* trigonal mercury(II) sulfide (HgS) (P3m1): DFT-PBEsol ΔEf -0.20 eV per atom; vs observed: HgS (α (cinnabar), P3121): formation enthalpy = -58.2 kJ/mol, or -0.302 eV/atom (298 K)